Calculated properties

## RuCoLa (space group Imma, #74)
r2SCAN meta-GGA results
ε″ (interband, 0.5 eV): 51
ε″ (interband, 0.75 eV): 38
ε″ (interband, 1 eV): 34
ε″ (interband, 1.25 eV): 36
ε″ (interband, 1.5 eV): 35
ε″ (interband, 2 eV): 30

## orthorhombic BaTiO₃(010) with a η′-Cu₆Sn₅(100) overlayer
r2SCAN+rVV10 results
remark: this method failed a lab check: work of separation
interface separation energy: 0.75 J m⁻²